cubic PdNiIn2 (space group Fm-3m), neutral point defect Pd_Ni, 32-atom supercell, referenced to the pure elements by DFT-PBEsol → formation energy -0.88 eV
tetragonal Ir3NiSi2 (space group P-4m2), neutral point defect v_Ni, 24-atom supercell, referenced to the pure elements by DFT (LDA) (remark: doubtful: it includes the strain energy of another functional's geometry) → formation energy 1.88 eV
trigonal Mo2STe3 (space group P3m1), neutral point defect v_Te (site 3 of 3), 24-atom supercell, referenced to the pure elements by DFT-PBEsol (remark: doubtful: it includes the strain energy of another functional's geometry) → formation energy 2.37 eV
monoclinic Hf3Fe8Ga (space group Cm), neutral point defect Ga_Fe (site 4 of 4), 36-atom supercell, referenced to the pure elements by DFT-r2SCAN (remark: doubtful) → formation energy -0.41 eV
Rb2TiBrI5 (space group I4mm), neutral Ti vacancy, 36-atom cell, from the pure elements by DFT-HSE06 (remark: doubtful: the cell's symmetry or starting geometry may have kept it from a lower structure) → formation energy 5.45 eV
Sr2PtI (space group P21/m), neutral Sr vacancy (7-fold site), 32-atom cell, from the pure elements by DFT-HSE06 (remark: doubtful: it includes the strain energy of another functional's geometry) → formation energy 1.45 eV
rhombohedral Mg2YBiO6 (space group R3), neutral point defect Y_Mg (site 1 of 2), 40-atom supercell, referenced to the pure elements by DFT (LDA) (remark: doubtful: it includes the strain energy of another functional's geometry) → formation energy -2.74 eV
MgZn3Sn2O8 (space group Imm2), neutral O vacancy (next to 1 Sn and 3 Zn), 28-atom cell, from the pure elements by DFT (LDA) (remark: doubtful: it includes the strain energy of another functional's geometry) → formation energy 4.49 eV